| Crystal | Symmetry | Theory | Result |
|---|---|---|---|
| AlOs2V2 | I4/mmm, No. 139 | r²SCAN | mean Bader charge on vanadium atoms 0.83 e; mean Bader charge on osmium atoms -1.93 e; mean Bader charge on aluminum atoms 2.19 e |
| Pt5Pd5V2 | C2/m, No. 12 | r²SCAN | mean Bader charge on vanadium atoms 1.41 e; mean Bader charge on palladium atoms -0.10 e; mean Bader charge on platinum atoms -0.46 e |